DFT results

TlHgCl3 (Pnma)
functional: r2SCAN+rVV10
phonon contribution to the entropy (T = 50 K): 58.0 J/(mol K)
phonon contribution to the entropy (T = 100 K): 117.0 J/(mol K)
phonon contribution to the entropy (T = 200 K): 193.0 J/(mol K)
phonon contribution to the entropy (T = 298 K): 240.5 J/(mol K)
phonon contribution to the entropy (T = 600 K): 326.0 J/(mol K)
phonon contribution to the entropy (T = 1000 K): 389.5 J/(mol K)

Ni3Te2Se4 (110) (C2/m), film thickness 3.6 Å
functional: PBEsol+DMFT
electronic specific-heat coefficient γ: 29.610 mJ/(mol K²)

YB (P4/mmm)
functional: r2SCAN
distance to the convex hull: 97 meV atom⁻¹
cohesive energy (E_coh): 5.53 eV atom⁻¹
D(E_F): 0.35 per eV per atom
unrenormalized Sommerfeld coefficient γ_0: 1.64 mJ/(mol K²)
ρ: 4.47 g/cm3

Mo-Rh-Pt compound Mo2RhPt (Pmmm)
functional: PBEsol+DMFT
electronic specific-heat coefficient γ: 8.196 mJ/(mol K²)

L12 Ti3Al (Pm-3m)
functional: r2SCAN
distance to the convex hull: 28 meV atom⁻¹
D(E_F): 0.95 per eV per atom
unrenormalized Sommerfeld coefficient γ_0: 8.96 mJ/(mol K²)
ρ: 4.27 g/cm3
measured: Ti3Al (P63/mmc): density = 4.2 g/cm³

Ta-Pd-Ag compound TaPd2Ag (P4/mmm)
functional: r2SCAN
distance to the convex hull: 94 meV atom⁻¹
cohesive energy (E_coh): 5.01 eV atom⁻¹
D(E_F): 0.53 per eV per atom
unrenormalized Sommerfeld coefficient γ_0: 5.04 mJ/(mol K²)
ρ: 12.91 g/cm3
formation enthalpy with spin-orbit coupling: -0.247 eV atom⁻¹

Nb-Mo compound Nb7Mo (I4/mmm)
functional: r2SCAN
distance to the convex hull: 11 meV atom⁻¹
cohesive energy (E_coh): 6.36 eV atom⁻¹
D(E_F): 1.23 per eV per atom
unrenormalized Sommerfeld coefficient γ_0: 23.12 mJ/(mol K²)
ρ: 8.77 g/cm3

SrCuNiP2 (I-4m2)
functional: PBEsol+DMFT
electronic specific-heat coefficient γ: 4.500 mJ/(mol K²)